DFT results

r2SCAN predicts that Nb2Ru3Al [Cmmm] has a states at the Fermi level per eV per atom of its element (Nb 4d) of 0.78, a states at the Fermi level per eV per atom of its element (Ru 4d) of 0.44 and a states at the Fermi level per eV per atom of its element (Al 3p) of 0.036.

r2SCAN predicts that CaScCu2Ga2 intermetallic [P-3m1] has a states at the Fermi level per eV per atom of its element (Ca 3d) of 0.30, a states at the Fermi level per eV per atom of its element (Sc 3d) of 0.58, a states at the Fermi level per eV per atom of its element (Cu 3d) of 0.098, a states at the Fermi level per eV per atom of its element (Ga 4s) of 0.012 and a states at the Fermi level per eV per atom of its element (Ga 4p) of 0.50.

r2SCAN gives YNi4ZnAl2 intermetallic [R-3m] a states at the Fermi level per eV per atom of its element (Y 4d) of 0.82, a states at the Fermi level per eV per atom of its element (Ni 3d) of 0.43, a states at the Fermi level per eV per atom of its element (Zn 3d) of 0.014 and a states at the Fermi level per eV per atom of its element (Al 3p) of 0.41.

r2SCAN predicts that Ca4PdAu3 intermetallic [I4/mmm] has a states at the Fermi level per eV per atom of its element (Ca 3d) of 0.64, a states at the Fermi level per eV per atom of its element (Pd 4d) of 0.10 and a states at the Fermi level per eV per atom of its element (Au 5d) of 0.042.

r2SCAN gives Ta3CoB7 (tantalum cobalt boride) [Cmcm] a states at the Fermi level per eV per atom of its element (Ta 5d) of 0.52, a states at the Fermi level per eV per atom of its element (Co 3d) of 1.08 and a states at the Fermi level per eV per atom of its element (B 2p) of 0.13.

r2SCAN gives RhIrTaO6 [P42nm] a states at the Fermi level per eV per atom of its element (Rh 4d) of 0.081, a states at the Fermi level per eV per atom of its element (Ir 5d) of 0.10, a states at the Fermi level per eV per atom of its element (Ta 5d) of 0.010 and a states at the Fermi level per eV per atom of its element (O 2p) of 0.023.

r2SCAN gives Hf5Fe4Ru intermetallic [P4/mmm] a states at the Fermi level per eV per atom of its element (Hf 5d) of 0.17, a states at the Fermi level per eV per atom of its element (Fe 3d) of 0.27 and a states at the Fermi level per eV per atom of its element (Ru 4d) of 0.077.

r2SCAN gives VFeRhGa intermetallic [F-43m] a states at the Fermi level per eV per atom of its element (V 3d) of 0.51, a states at the Fermi level per eV per atom of its element (Fe 3d) of 0.43, a states at the Fermi level per eV per atom of its element (Rh 4d) of 0.30, a states at the Fermi level per eV per atom of its element (Ga 4s) of 0.009 and a states at the Fermi level per eV per atom of its element (Ga 4p) of 0.13.

r2SCAN predicts that Ru2TiGe (ruthenium titanium germanide) [P4/mmm] has a states at the Fermi level per eV per atom of its element (Ru 4d) of 0.027, a states at the Fermi level per eV per atom of its element (Ti 3d) of 0.051, a states at the Fermi level per eV per atom of its element (Ge 4s) of 0.017 and a states at the Fermi level per eV per atom of its element (Ge 4p) of 0.014.

r2SCAN gives Mg2IrZn intermetallic [Pmmn] a states at the Fermi level per eV per atom of its element (Ir 5d) of 0.50 and a states at the Fermi level per eV per atom of its element (Zn 3d) of 0.007.

r2SCAN gives ZrIrIn intermetallic [P-62m] a states at the Fermi level per eV per atom of its element (Zr 4d) of 0.32, a states at the Fermi level per eV per atom of its element (Ir 5d) of 0.25, a states at the Fermi level per eV per atom of its element (In 5s) of 0.012 and a states at the Fermi level per eV per atom of its element (In 5p) of 0.24.

r2SCAN gives AgPdO2 (silver palladium oxide) [Pmmm] a states at the Fermi level per eV per atom of its element (Ag 4d) of 0.39, a states at the Fermi level per eV per atom of its element (Pd 4d) of 0.37 and a states at the Fermi level per eV per atom of its element (O 2p) of 0.33.

r2SCAN predicts that Ta4CrMn intermetallic [P4/mmm] has a states at the Fermi level per eV per atom of its element (Ta 5d) of 0.43, a states at the Fermi level per eV per atom of its element (Cr 3d) of 0.98 and a states at the Fermi level per eV per atom of its element (Mn 3d) of 0.39.

r2SCAN predicts that Zr12PdZn3 intermetallic [P4/mmm] has a states at the Fermi level per eV per atom of its element (Zr 4d) of 1.05, a states at the Fermi level per eV per atom of its element (Pd 4d) of 0.33 and a states at the Fermi level per eV per atom of its element (Zn 3d) of 0.018.

r2SCAN+rVV10 predicts that PtRhSe4 (platinum rhodium selenide) [P2/m] has a states at the Fermi level per eV per atom of its element (Pt 5d) of 0.11, a states at the Fermi level per eV per atom of its element (Rh 4d) of 0.31 and a states at the Fermi level per eV per atom of its element (Se 4p) of 0.25.

r2SCAN predicts that Ag2Au9Ge (silver gold germanide) [P4/mmm] has a states at the Fermi level per eV per atom of its element (Ag 4d) of 0.039, a states at the Fermi level per eV per atom of its element (Au 5d) of 0.11, a states at the Fermi level per eV per atom of its element (Ge 4s) of 0.11 and a states at the Fermi level per eV per atom of its element (Ge 4p) of 0.73.

r2SCAN+U gives Ni3Nb(PO4)4 [Pm] a states at the Fermi level per eV per atom of its element (Ni 3d) of 0.14, a states at the Fermi level per eV per atom of its element (Nb 4d) of 0.007, a states at the Fermi level per eV per atom of its element (P 3p) of 0.004 and a states at the Fermi level per eV per atom of its element (O 2p) of 0.11.

r2SCAN predicts that Sr2Al7Si (strontium aluminum silicide) [P-4m2] has a states at the Fermi level per eV per atom of its element (Sr 4d) of 0.17, a states at the Fermi level per eV per atom of its element (Al 3p) of 0.18 and a states at the Fermi level per eV per atom of its element (Si 3p) of 0.21.

r2SCAN predicts that CrFeB [Pnma] has a states at the Fermi level per eV per atom of its element (Cr 3d) of 0.80, a states at the Fermi level per eV per atom of its element (Fe 3d) of 0.48 and a states at the Fermi level per eV per atom of its element (B 2p) of 0.051.

r2SCAN gives WPd5Cu4 intermetallic [P4/mmm] a states at the Fermi level per eV per atom of its element (W 5d) of 0.99, a states at the Fermi level per eV per atom of its element (Pd 4d) of 0.41 and a states at the Fermi level per eV per atom of its element (Cu 3d) of 0.21.

r2SCAN+rVV10 gives Y4GeBiTe2 [P2/m] a states at the Fermi level per eV per atom of its element (Te 5p) of 0.055.

r2SCAN gives Y3PdAg2In3 intermetallic [P-62m] a states at the Fermi level per eV per atom of its element (Y 4d) of 0.74, a states at the Fermi level per eV per atom of its element (Pd 4d) of 0.14, a states at the Fermi level per eV per atom of its element (Ag 4d) of 0.048, a states at the Fermi level per eV per atom of its element (In 5s) of 0.028 and a states at the Fermi level per eV per atom of its element (In 5p) of 0.40.

r2SCAN predicts that Cu4Ag2Au5 intermetallic [C2/m] has a states at the Fermi level per eV per atom of its element (Cu 3d) of 0.097, a states at the Fermi level per eV per atom of its element (Ag 4d) of 0.047 and a states at the Fermi level per eV per atom of its element (Au 5d) of 0.073.

r2SCAN gives Zr3Cu2Si4 (zirconium copper silicide) [C2/m] a states at the Fermi level per eV per atom of its element (Zr 4d) of 0.40, a states at the Fermi level per eV per atom of its element (Cu 3d) of 0.058 and a states at the Fermi level per eV per atom of its element (Si 3p) of 0.085.